Simulation summary

1. Sr2AlSn5 (P4/mmm, #123): r²SCAN formation energy per atom -0.29 eV/atom
2. C15 HfNi2 (Fd-3m): PBEsol isotropic Poisson ratio (VRH) 0.300, speed of sound (longitudinal, polycrystalline) 5.069 km/s, speed of sound (shear waves, polycrystal) 2.709 km/s, elastic-constant Debye temperature TD 380.8 K
3. RuCoAs (P4/nmm, #129): PET-OMat-S (machine-learned potential) lowest zone-center optical phonon frequency (negative if imaginary) 119.4 cm-1
4. Ag3Ga (P-3m1, #164): optB86b-vdW near-Fermi-level density of states (DOS, window half-width ≈ 0.2 eV) 0.286 states/eV per atom, ⟨vF⟩ 10.67 10⁵ m/s
5. LiMn3O4 (Immm), double counting: fixed, kelvin: 600: PBEsol+DMFT at 600 K with a fixed double counting, paramagnetic gap in the paramagnetic DMFT spectral function 0.0 eV, largest long-lived local moment of the paramagnet along a single axis from dynamical mean-field theory 4.5 μ_B, maximum DMFT instantaneous local moment √⟨m_z²⟩ 4.57 μ_B
6. Sr2NiTaO6 (R-3, #148): r²SCAN+U highest magnetic moment on any atom 1.66 μ_B, Js 0.10 T, energy change from FM to the most stable non-FM ordering 9 meV per magnetic atom
7. NiP3 (Im-3, #204): r²SCAN bulk modulus 127 GPa
8. Hf2MoNbN4 (I-4m2, #119): SevenNet-l3i5 (machine-learned potential) shear modulus (VRH average) 68.77 GPa, E_Hill 190.8 GPa, elastic constant C11 467.6 GPa, elastic constant C12 196.4 GPa, elastic constant C13 164.6 GPa, elastic constant C33 546.2 GPa